1. tetragonal Cr1 Ge1 O6 Sb1 (#102), 300 K: r2SCAN+U median mean free path of heat carriers 120 nm, median group velocity v_g of the heat carriers 4.3 km s⁻¹, median phonon lifetime (heat-carrying modes) 22 ps
2. orthorhombic Y-Ni compound Y2Ni3 (#43): r2SCAN optical absorption per unit volume of a small spherical particle in water between 400 and 700 nm 16 μm²/μm³, optical absorption per unit volume of a small spherical particle in water between 700 and 1350 nm 4.8 μm²/μm³